Computed values

Task: estimate the r²SCAN result for Y2Pd5Sn2 in P4/mmm.
Answer: mean Bader basin volume V<sub>Bader</sub> of Y 15.6 Å^3, mean Bader basin volume V<sub>Bader</sub> of Pd 19.9 Å^3 and mean Bader basin volume V<sub>Bader</sub> of Sn 23.2 Å^3

Q: What does r²SCAN give for ScTi<sub>2</sub>Ta in P4/mmm?
A: The mean Bader basin volume V<sub>Bader</sub> of Sc is 14.7 Å^3, the mean Bader basin volume V<sub>Bader</sub> of Ti is 17.8 Å^3 and the mean Bader basin volume V<sub>Bader</sub> of Ta is 27.6 Å^3.

Q: What does r²SCAN give for Ti<sub>5</sub>P<sub>3</sub> in Pnma?
A: The mean Bader basin volume V<sub>Bader</sub> of Ti is 10.8 Å^3 and the mean Bader basin volume V<sub>Bader</sub> of P is 21.1 Å^3.

Q: What does r2SCAN+rVV10 give for Hg3OCl2 in P-1?
A: The mean Bader basin volume V<sub>Bader</sub> of Hg is 25.7 Å^3, the mean Bader basin volume V<sub>Bader</sub> of O is 13.3 Å^3 and the mean Bader basin volume V<sub>Bader</sub> of Cl is 28.9 Å^3.

Q: What does r²SCAN give for YFe<sub>4</sub>Al in F-43m?
A: The mean Bader basin volume V<sub>Bader</sub> of Y is 14.1 Å^3, the mean Bader basin volume V<sub>Bader</sub> of Fe is 15.1 Å^3 and the mean Bader basin volume V<sub>Bader</sub> of Al is 15.4 Å^3.

Task: estimate the r²SCAN result for Ba<sub>3</sub>Ni<sub>2</sub>Zn in Pnma.
Answer: mean Bader basin volume V<sub>Bader</sub> of Ba 33.2 Å^3, mean Bader basin volume V<sub>Bader</sub> of Ni 31.4 Å^3 and mean Bader basin volume V<sub>Bader</sub> of Zn 23.0 Å^3

Q: What does r²SCAN give for ScPdCu in Cmcm?
A: The mean Bader basin volume V<sub>Bader</sub> of Sc is 11.1 Å^3, the mean Bader basin volume V<sub>Bader</sub> of Pd is 22.5 Å^3 and the mean Bader basin volume V<sub>Bader</sub> of Cu is 15.3 Å^3.

Task: estimate the r²SCAN result for Ca<sub>6</sub>Au<sub>2</sub>P in P2<sub>1</sub>/c.
Answer: mean Bader basin volume V<sub>Bader</sub> of Ca 20.2 Å^3, mean Bader basin volume V<sub>Bader</sub> of Au 60.8 Å^3 and mean Bader basin volume V<sub>Bader</sub> of P 39.2 Å^3

Q: What does r²SCAN give for PdCuP in F-43m?
A: The mean Bader basin volume V<sub>Bader</sub> of Pd is 16.9 Å^3, the mean Bader basin volume V<sub>Bader</sub> of Cu is 11.7 Å^3 and the mean Bader basin volume V<sub>Bader</sub> of P is 15.0 Å^3.

Q: What does r²SCAN give for Mo4BeB3 in Pmm2?
A: The mean Bader basin volume V<sub>Bader</sub> of Mo is 13.6 Å^3, the mean Bader basin volume V<sub>Bader</sub> of Be is 2.5 Å^3 and the mean Bader basin volume V<sub>Bader</sub> of B is 9.2 Å^3.

Task: estimate the r²SCAN result for TiPdCuSn in F-43m.
Answer: mean Bader basin volume V<sub>Bader</sub> of Ti 10.7 Å^3, mean Bader basin volume V<sub>Bader</sub> of Pd 19.3 Å^3, mean Bader basin volume V<sub>Bader</sub> of Cu 14.6 Å^3 and mean Bader basin volume V<sub>Bader</sub> of Sn 18.8 Å^3

Task: estimate the r²SCAN result for Heusler ScNi<sub>2</sub>Sn in Fm-3m.
Answer: mean Bader basin volume V<sub>Bader</sub> of Sc 10.2 Å^3, mean Bader basin volume V<sub>Bader</sub> of Ni 15.1 Å^3 and mean Bader basin volume V<sub>Bader</sub> of Sn 19.6 Å^3

Q: What does r²SCAN give for Na<sub>4</sub>Ag<sub>3</sub>BaF<sub>12</sub> in Im-3?
A: The mean Bader basin volume V<sub>Bader</sub> of Na is 7.3 Å^3, the mean Bader basin volume V<sub>Bader</sub> of Ag is 17.6 Å^3, the mean Bader basin volume V<sub>Bader</sub> of Ba is 23.0 Å^3 and the mean Bader basin volume V<sub>Bader</sub> of F is 14.5 Å^3.